Calculated properties

CSiO4 (I-4, tetragonal) by DFT-PBE -> unit cell volume 130.0 Å³, number of formula units Z 2, volume per atom 10.83 Å³
Ti2Rh (I4/mmm) by AM05 -> unit cell volume 88.72 Å³, number of atoms in the cell 6, volume per atom 14.79 Å³
Ni2PtPd (Pmmm) by MACE-MPA-0 (machine-learned potential) -> unit cell volume 53.22 Å³, number of atoms in the cell 4
CeNiBi (F-43m) by PET-OMat-S (machine-learned potential) -> unit cell volume 287.9 Å³, number of formula units Z 4
L10 TiGa (P4/mmm) by DFT (r2SCAN) -> unit cell volume (Z = 1) 30.86 Å³
RaThTe4 (P21) by r²SCAN+rVV10 -> unit cell volume (Z = 2) 417.8 Å³
Al3Au (Pm-3m) by DFT (LDA) -> unit cell volume 63.08 Å³, number of atoms in the cell 4
LaY2InO (P4/mmm) by DFT (r2SCAN) -> unit cell volume 117.0 Å³, number of formula units Z 1, volume per atom 23.41 Å³
Cd2SnSe2Te (P3m1, trigonal) by DFT-PBEsol -> unit cell volume 150.5 Å³, number of atoms in the cell 6, volume per atom 25.08 Å³
AlAu2Mg2 (C2/m, monoclinic) by MACE-MPA-0 (machine-learned potential) -> unit cell volume (Z = 2) 191.7 Å³
AgPS (Pnma, orthorhombic) by DFT (r2SCAN) -> unit cell volume 249.6 Å³, number of formula units Z 4
Cr9WMo3 (R3m, rhombohedral) by DFT (r2SCAN) -> unit cell volume (hexagonal axes, Z = 3) 501.5 Å³
BeMgSi2P4 (I-4, tetragonal) by DFT (r2SCAN) -> unit cell volume 299.8 Å³, number of formula units Z 2
Hf2TiCr2N5 (Imm2, orthorhombic) by DFT-PBEsol -> unit cell volume (20 atoms) 197.0 Å³, volume per atom 9.848 Å³
Nb6CN2 (P-31m, trigonal) by DFT-PBEsol -> unit cell volume 120.4 Å³, number of atoms in the cell 9
B2 MnAu by PET-OMat-S (machine-learned potential) (remark: not the ground state) -> unit cell volume (2 atoms) 33.13 Å³